crystal  space group  system  method  remark  result
IrRh6V  P4/mmm  -  r2SCAN  -  energy above hull 58 meV/atom; cohesive energy 5.73 eV/atom; states at Fermi level 1.02 per eV per atom; unenhanced Sommerfeld coefficient 19.12 mJ/(mol K²); density 13.08 g/cm³; formation energy with spin-orbit coupling -0.187 eV/atom
Nb3IrS6  P6322  -  r2SCAN  -  energy above hull 29 meV/atom; cohesive energy 5.54 eV/atom; states at Fermi level 0.24 per eV per atom; unenhanced Sommerfeld coefficient 5.7 mJ/(mol K²); density 6.35 g/cm³; formation energy with spin-orbit coupling -1.124 eV/atom
In3Ti4  -  (0001)-cut slab, about 12 Å thick ({0001} on the underlying hexagonal axes)  PBEsol+DMFT  -  electronic heat capacity coefficient γ 31.122 mJ/(mol K²)
TaSnCu2Te5  P2  -  PET-MAD, harmonic, at constant volume, on a structure that the potential relaxed and DFT didn't  -  harmonic heat capacity at 298 K by a learned potential 217.8 J/(mol K)
ZnPd5As  P4/mmm  -  r2SCAN  -  energy above hull 0.0 meV/atom; cohesive energy 3.98 eV/atom; states at Fermi level 0.31 per eV per atom; unenhanced Sommerfeld coefficient 5.04 mJ/(mol K²); density 10.37 g/cm³
La2TeI2  R-3m  -  r2SCAN+rVV10  -  isochoric heat capacity (50 K) 72.5 J/(mol K); isochoric heat capacity (100 K) 105.5 J/(mol K); isochoric heat capacity (200 K) 119.5 J/(mol K); isochoric heat capacity (298 K) 122.0 J/(mol K); isochoric heat capacity (600 K) 124.0 J/(mol K); isochoric heat capacity (1000 K) 124.5 J/(mol K)
Al9Cu2Ca  I41/amd  -  r2SCAN  -  energy above hull 67 meV/atom; cohesive energy 3.66 eV/atom; states at Fermi level 0.39 per eV per atom; unenhanced Sommerfeld coefficient 10.9 mJ/(mol K²); density 3.40 g/cm³
AgMnAtO6  P312  -  r2SCAN  -  energy above hull 140 meV/atom; states at Fermi level 0.17 per eV per atom; unenhanced Sommerfeld coefficient 3.60 mJ/(mol K²); density 6.75 g/cm³; formation energy with spin-orbit coupling -0.648 eV/atom
Ni2CoSi6  P-3m1  -  PBEsol+DMFT  -  electronic heat capacity coefficient γ 3.501 mJ/(mol K²)
ZnNi2La2  C2/c  -  r2SCAN  -  energy above hull 0.0 meV/atom; cohesive energy 4.05 eV/atom; states at Fermi level 0.66 per eV per atom; unenhanced Sommerfeld coefficient 7.75 mJ/(mol K²); density 7.52 g/cm³
LiKSe  P4/nmm  -  PET-OMAD-S (machine-learned potential)  -  entropy at 298.15 K 103.71 J/(mol K)
Sc4CoNi2Pd  R-3m  -  r2SCAN  -  energy above hull 25 meV/atom; cohesive energy 4.81 eV/atom; states at Fermi level 0.49 per eV per atom; unenhanced Sommerfeld coefficient 9.12 mJ/(mol K²); density 5.91 g/cm³
Ru2LaSi2N  I4/mmm  +1.5% uniaxial strain along [110]  PBEsol+DMFT  -  electronic heat capacity coefficient γ 2.964 mJ/(mol K²)
MnAgAuGa  P-4m2  -  r2SCAN  -  energy above hull 81 meV/atom; cohesive energy 3.22 eV/atom; states at Fermi level 0.25 per eV per atom; unenhanced Sommerfeld coefficient 2.32 mJ/(mol K²); density 10.91 g/cm³; formation energy with spin-orbit coupling -0.144 eV/atom
W13Ta3  Amm2  -  r2SCAN  -  energy above hull 11 meV/atom; cohesive energy 8.04 eV/atom; states at Fermi level 0.34 per eV per atom; unenhanced Sommerfeld coefficient 13.0 mJ/(mol K²); density 18.78 g/cm³; formation energy with spin-orbit coupling -0.070 eV/atom
CoCa2  Pnma  -  r2SCAN+rVV10  -  energy above hull 131 meV/atom; cohesive energy 3.01 eV/atom; states at Fermi level 0.83 per eV per atom; unenhanced Sommerfeld coefficient 5.91 mJ/(mol K²); density 2.57 g/cm³
VHfS4  C2/m  -  r2SCAN+rVV10  -  energy above hull 86 meV/atom; cohesive energy 5.34 eV/atom; states at Fermi level 0.26 per eV per atom; unenhanced Sommerfeld coefficient 3.66 mJ/(mol K²); density 4.92 g/cm³; formation energy with spin-orbit coupling -1.355 eV/atom
CoIrTi6  I4/mmm  +6.75% shear strain between [110] and [001]  PBEsol+DMFT  -  electronic heat capacity coefficient γ 35.520 mJ/(mol K²)
NbHfC2  P-6m2  -  PBEsol+DMFT  -  electronic heat capacity coefficient γ 2.720 mJ/(mol K²)
amorphous In80W20 oxide  -  -  r2SCAN+rVV10  a learned potential made the glass  vibrational entropy at 300 K 2.71 k_B per atom; zero-point energy 64.2 meV/atom
Cr3Ca5O12Cl  P63  -  r2SCAN+U  -  vibrational entropy (50 K) 36 J/(mol K); vibrational entropy (100 K) 126 J/(mol K); vibrational entropy (200 K) 313 J/(mol K); vibrational entropy (298 K) 462 J/(mol K); vibrational entropy (600 K) 777 J/(mol K); vibrational entropy (1000 K) 1031 J/(mol K)
Cu3MgY3  Cmcm  -  r2SCAN  -  energy above hull 45 meV/atom; cohesive energy 3.87 eV/atom; states at Fermi level 0.79 per eV per atom; unenhanced Sommerfeld coefficient 13.02 mJ/(mol K²); density 5.31 g/cm³
Al2GaP2N  Imm2  -  r2SCAN  -  lowest optical phonon at the zone centre (negative if imaginary) 118.6 cm⁻¹; mean linear thermal expansion coefficient at 300 K 4.311 10⁻⁶/K; mean Grüneisen parameter at 300 K 0.734; heat capacity at constant pressure at 300 K 119.70 J/(mol K); entropy at 298.15 K 119.10 J/(mol K)
RuYGeSi  P21/m  -  r2SCAN  -  energy above hull 0.0 meV/atom; cohesive energy 5.62 eV/atom; states at Fermi level 0.33 per eV per atom; unenhanced Sommerfeld coefficient 3.12 mJ/(mol K²); density 6.61 g/cm³
Zn2Dy  Imma  -  r2SCAN  -  isochoric heat capacity (50 K) 32.7 J/(mol K); isochoric heat capacity (100 K) 57.6 J/(mol K); isochoric heat capacity (200 K) 69.6 J/(mol K); isochoric heat capacity (298 K) 72.3 J/(mol K); isochoric heat capacity (600 K) 74.1 J/(mol K); isochoric heat capacity (1000 K) 74.7 J/(mol K)
PdGeF6  P-31c  -  r2SCAN  -  vibrational entropy (50 K) 13.6 J/(mol K); vibrational entropy (100 K) 47.2 J/(mol K); vibrational entropy (200 K) 118.4 J/(mol K); vibrational entropy (298 K) 177.6 J/(mol K); vibrational entropy (600 K) 300.8 J/(mol K); vibrational entropy (1000 K) 399.2 J/(mol K)
Ga2Pt4ScY  P-6m2  -  r2SCAN  -  energy above hull 20 meV/atom; cohesive energy 5.68 eV/atom; states at Fermi level 0.50 per eV per atom; unenhanced Sommerfeld coefficient 9.36 mJ/(mol K²); density 12.24 g/cm³; formation energy with spin-orbit coupling -1.087 eV/atom
Sc4YLa3O12  Pm  -  r2SCAN  -  vibrational entropy (50 K) 26 J/(mol K); vibrational entropy (100 K) 100 J/(mol K); vibrational entropy (200 K) 270 J/(mol K); vibrational entropy (298 K) 418 J/(mol K); vibrational entropy (600 K) 726 J/(mol K); vibrational entropy (1000 K) 972 J/(mol K)
CuK2As  Cmcm  -  r2SCAN+rVV10  -  vibrational entropy (50 K) 26.4 J/(mol K); vibrational entropy (100 K) 70.0 J/(mol K); vibrational entropy (200 K) 129.6 J/(mol K); vibrational entropy (298 K) 167.6 J/(mol K); vibrational entropy (600 K) 236.0 J/(mol K); vibrational entropy (1000 K) 286.8 J/(mol K)
amorphous Mo72B28  -  -  r2SCAN  a learned potential made the glass  states at Fermi level 0.57 per eV per atom; bare Sommerfeld coefficient 1.6 ×10⁻⁴ k_B/K per atom
PdPtBi6  C2/m  -  r2SCAN+rVV10  -  energy above hull 45 meV/atom; cohesive energy 3.37 eV/atom; states at Fermi level 0.51 per eV per atom; unenhanced Sommerfeld coefficient 9.60 mJ/(mol K²); density 10.84 g/cm³; formation energy with spin-orbit coupling -0.089 eV/atom
GaNi2La2  C2/c  -  r2SCAN  -  energy above hull 13 meV/atom; cohesive energy 4.46 eV/atom; states at Fermi level 0.68 per eV per atom; unenhanced Sommerfeld coefficient 8.05 mJ/(mol K²); density 7.55 g/cm³